{"compound": "SrCaFeGeO6", "space_group": "No. 131", "method": "TM", "remark": "another spin order may be lower", "total spin moment [μB per formula unit]": 4.00}
{"compound": "Sr8MgMn3Ge8O4S24", "space_group": "No. 82", "method": "r2SCAN meta-GGA", "remark": "the magnetic order is undecided", "total spin moment [μB per formula unit]": 5.00}
{"compound": "Ni2ScSbO6", "space_group": "No. 146", "method": "r2SCAN+rVV10", "magnetic moment [μB/formula unit]": 0.00}
{"compound": "AlGeTe", "space_group": "No. 166", "method": "r2SCAN+rVV10", "net moment [μB per formula unit]": 0.00}
{"compound": "Li2BeCl4", "space_group": "No. 227", "method": "r2SCAN meta-GGA", "magnetic moment per formula unit [μB]": 0.00}
{"compound": "Li2SnSb", "space_group": "Fm-3m", "method": "r2SCAN meta-GGA", "total magnetic moment [μB per formula unit]": 0.00}
{"compound": "Co2PtNiSi4", "space_group": "No. 38", "method": "OFR2", "remark": "another spin order may be lower", "total magnetic moment per formula unit [μB]": 0.78}
{"compound": "PdGeS", "space_group": "No. 29", "method": "r2SCAN+rVV10", "magnetic moment [μB/formula unit]": 0.00}
{"compound": "Ba3ScBi3", "space_group": "No. 64", "method": "HSEsol", "total magnetic moment [μB per formula unit]": 0.00}
{"compound": "GaSiO3", "space_group": "P-31m", "method": "DFT (PBEsol)", "net moment [μB/formula unit]": 0.00}
{"compound": "Co3NiSi4", "space_group": "No. 146", "method": "r2SCAN meta-GGA", "net magnetic moment [μB/formula unit]": 0.00}
{"compound": "Tl2CeInCl6", "space_group": "No. 14", "method": "r2SCAN+U", "total magnetic moment per formula unit [μB]": 1.0}
{"compound": "Pu2Pt2Ge", "space_group": "No. 127", "method": "DFT-LDA", "remark": "not the ground state", "total spin moment [μB per formula unit]": 9.94}
{"compound": "CoSnF7", "space_group": "No. 63", "method": "r2SCAN meta-GGA", "net magnetic moment per formula unit [μB]": 0.00}
{"compound": "PbNi2F6", "space_group": "No. 162", "method": "r2SCAN+U", "remark": "the magnetic order is undecided", "magnetic moment [μB/formula unit]": 0.00}
{"compound": "La2Ti2O7", "space_group": "Cmc21", "method": "r2SCAN meta-GGA", "magnetic moment per formula unit [μB]": 0.00}